DFT results

At the a dielectric-dependent hybrid + spin-orbit coupling level, the SrGeO3/SrSn0.75Ti0.25O3 heterojunction, (001) orientation, at the in-plane lattice constant of SrTiO3 shows a hole barrier from the first layer into the second of 0.617 eV, a calculated first layer's gap of 2.206 eV and a calculated second layer's gap of 5.517 eV.

At the r2SCAN meta-GGA level, the (010) surface of Ba2P7Br in P21/m shows a surface energy of 0.32 J/m².

According to r2SCAN with HSE06 band edges, the Si_Sb defect in ScTiSbO6 in P-31c, trigonal (at the allowed chemical potentials that minimize its formation energy) has a formation energy with Fermi level in mid gap of 1.32 eV.

According to HSE06 hybrid DFT, NiSi0.5Ge0.5(10-1)/Si0.5Ge0.5(111) interface with N substituted for Ge or Si (areal density 1.88 × 10¹⁴ cm⁻²) (remark: another sort of site lies lower; a nearly equal site gives another shift; a coarse k-mesh; an idealized interface; the same calculation in r2SCAN failed its lab check) has a shift of the electron barrier (doped less clean) of -0.07 eV.

According to r2SCAN meta-GGA, Er2CdGe2 in P4/mbm, tetragonal has a states at the Fermi level of 0.27 per eV per atom.

According to HSE06 hybrid DFT, the Sc_W defect in Sc2WO6 in P42/mnm, tetragonal (remark: further charges may be stable) has a transition level above valence band (-2/-3) of 0.92 eV and a transition level below conduction band (-2/-3) of 3.01 eV.

At the r2SCAN meta-GGA level, Y5GaS5 in C2/m, monoclinic shows a calculated band gap of 0.00 eV.

According to r2SCAN meta-GGA, Zr2Ni9Al in P4/mmm has a nearest neighbours (Ni–Al) of 2.47 Å, a nearest neighbours (Ni–Ni) of 2.47 Å and a nearest neighbours (Zr–Ni) of 2.60 Å.

At the r2SCAN+D3(BJ) level, NiAgBr6 in C2/m, monoclinic shows a density of 4.858 g/cm³, a mean distance to the nearest neighbour of 2.433 Å, a lattice constant a of 6.507 Å, a lattice constant b of 10.76 Å, a lattice constant c of 6.618 Å and a β of the conventional cell of 107.6 °.

According to MACE-MPA-0 (machine-learned potential), Ti4Co in I4/m, tetragonal has a bulk modulus of 122 GPa.

According to r2SCAN meta-GGA, the (10-11) facet of CaAl2Ge2O8 in P-3, trigonal (O-terminated, with Al beneath, from the bulk band edges) has a surface electron affinity of 3.60 eV.

At the r2SCAN meta-GGA level, Hf2ZrP2 in P4/mbm shows a shear modulus of 86.2 GPa, a Young's modulus of 217 GPa, a Poisson ratio of 0.26, a density of 9.73 g/cm³, a hydrostatic bulk modulus of 149 GPa and a universal anisotropy index of 0.46.

According to r2SCAN+U, Rb2NiF6 in Fm-3m, cubic has a mean phonon frequency (Rb) of 82 cm-1, a mean phonon frequency (Ni) of 397 cm-1 and a mean phonon frequency (F) of 314 cm-1.

At the r2SCAN+rVV10 level, AuSeBr in Pnma, orthorhombic shows a bulk over shear modulus of 2.49, a longitudinal sound speed of 2.50 km/s, a transverse sound speed of 1.28 km/s, a mean sound speed of 1.43 km/s, a Debye temperature of 144 K and a minimum lattice thermal conductivity of 0.32 W/(m K).

According to r2SCAN+rVV10 shifted to the HSE06 gap, PdBrCl3 in P1 has a refractive index at 589 nm (at 44° from c) of 2.74, a refractive index at 589 nm (at 40° from a) of 3.36 and a refractive index at 589 nm (at 41° from b) of 4.05.

At the r2SCAN meta-GGA level, Zr3TiRu4 in Pmmm shows a mean interband ε2 from 800 to 2500 nm of 28.

According to r2SCAN meta-GGA, Zr3Au4 in I4/mmm, tetragonal has an absorption of a small sphere in water (400 to 700 nm) of 12 μm²/μm³ and an absorption of a small sphere in water (700 to 1350 nm) of 4.8 μm²/μm³.

According to r2SCAN+D4, AgCuSb2S4 in P21/m, monoclinic has a density of 5.13 g/cm³ and an energy above competing phases of 14 meV/atom.

According to r2SCAN with HSE06 band edges, the V_Ta defect in LiTa3O8 in C2/c, monoclinic (8f site at (0.24, 0.09, 0.75), most favorable growth conditions for the defect) has a formation energy with Fermi level at valence band top (charge -5) of 18.05 eV.

At the r2SCAN meta-GGA level, Mn2AlGe in I4/mmm, tetragonal shows a shear modulus of 70 GPa and a Young's modulus of 171 GPa.

At the r2SCAN+rVV10 level, Cmcm InBr(010) with a Fm-3m Ag(100) overlayer shows a shortest distance across of 2.81 Å and an interface dipole of 0.672 eV.

At the MPB, on r2SCAN with the gap of HSE06 level, TaNb2B3O12 in I41/amd, tetragonal shows a shortest wavelength at which a waveguide's dispersion is anomalous of 547 nm.

According to HSE06 hybrid DFT, stannite Ag2CdGeSe4 has a formation energy of -0.41 eV per atom.

According to r2SCAN meta-GGA, YMn2PN in Cmcm has a states at the Fermi level per eV per atom of its element (Y 4d) of 0.29, a states at the Fermi level per eV per atom of its element (Mn 3d) of 0.70, a states at the Fermi level per eV per atom of its element (P 3p) of 0.14 and a states at the Fermi level per eV per atom of its element (N 2p) of 0.075.